Calculated properties

| crystal | space group | method | colour CIELAB (L*) | colour CIELAB (a*) | colour CIELAB (b*) | colour CIELAB (C*) |
|---|---|---|---|---|---|---|
| MgIrCuSn | F-43m | r²SCAN | 69 | -1 | -12 | 12 |
| TiCuSi | Pnma | r²SCAN | 75 | 0.00 | 4 | 4 |
| hcp hafnium metal | P63/mmc | r²SCAN | 80 | -5 | 0.00 | 5 |
| FeNiRh2 | P4/mmm | r²SCAN | 87 | 0.00 | 1 | 1 |
| ZrPdZnIn | F-43m | r²SCAN | 73 | 1 | 2 | 2 |
| SrAg2In2 | I4/mmm | r²SCAN | 85 | -2 | 2 | 3 |
| Sr3Ga8Al3 | Immm | r²SCAN | 84 | 0.00 | -1 | 1 |
| Ba2MgAu3Zn4 | P-4m2 | r²SCAN | 84 | 3 | 8 | 8 |
| Sr2IrCu3Ga4 | P-4m2 | r²SCAN | 84 | 2 | 7 | 7 |
| AgAu3Zn8 | Fmmm | r²SCAN | 91 | -3 | 12 | 12 |
| VNiRuGe | I-4m2 | r²SCAN | 80 | 0.00 | -3 | 3 |
| C15 MgZn2 | Fd-3m | r²SCAN | 92 | -1 | -1 | 2 |
| La2Ru3 | Fdd2 | r²SCAN | 81 | 0.00 | 1 | 1 |
| Y2NiZnC | P4/mmm | r²SCAN | 77 | -6 | 1 | 6 |
| Zr2SnP | R3m | r²SCAN | 76 | -2 | 1 | 2 |
| LaGe3 | P63/mmc | r²SCAN | 84 | -1 | 4 | 4 |
| MnU2N3 | Immm | r²SCAN | 67 | -1 | 4 | 4 |
| Sr2MgZnBi4 | I-4m2 | r²SCAN+rVV10 | 67 | -2 | -13 | 13 |
| Ti2Co2Sn | R-3m | r²SCAN | 78 | 1 | -2 | 2 |
| CaMgRh4 | F-43m | r²SCAN | 87 | 1 | 6 | 6 |
| NbRh4In3 | I4/mmm | r²SCAN | 80 | 0.00 | 1 | 1 |
| Y4Pd3Pt | Pmm2 | r²SCAN | 75 | 1 | 4 | 4 |
| VFe2Ir | P4/mmm | r²SCAN | 86 | -1 | 3 | 3 |
| VRhAl5 | P4/mmm | r²SCAN | 75 | -2 | 3 | 4 |